Simulation summary

| crystal | symmetry | case | theory | remark | result |
|---|---|---|---|---|---|
| La3YAu4Pb4 | C2/m | - | BEEF-vdW | - | average volume per atom 28.0 Å³/atom |
| YRuGe | I4/mmm | - | r²SCAN | - | density of electronic states at εF 0.38 per eV per atom |
| CaNi2GeP | I4mm | - | r²SCAN | metallic, and in good metals electrons carry most of the heat | bulk-to-shear modulus ratio 1.78; longitudinal sound velocity 5.76 km/s; transverse speed of sound 3.26 km/s; average speed of sound 3.63 km/s; Debye temperature 436 K; minimal lattice thermal conductivity (k_min) 1.1 W/(m K) |
| ordered Si0.5Sn0.5 | I-4 | -0.8% (001) biaxial strain | GW (G₀W₀@HSE06) | - | calculated min. direct gap 1.489 eV |